Simulation summary

- alpha-nickel molybdate, antimony incorporated on the nickel sublattice (site 2 of 2), substituted fraction x = 1/4: r2SCAN+rVV10 net spin magnetisation per cell 5 μB, maximum local spin moment 1.677 μB
- aluminum phosphate (AlPO<sub>4</sub>) (space group P2<sub>1</sub>): r2SCAN meta-GGA (remark: signs depend on the cell's orientation) ionic contribution to the Pockels coefficient r<sub>61</sub> -0.06 pm/V, ionic contribution to the Pockels coefficient r<sub>12</sub> 0.01 pm/V, ionic contribution to the Pockels coefficient r<sub>52</sub> 0.11 pm/V, ionic contribution to the Pockels coefficient r<sub>63</sub> 0.02 pm/V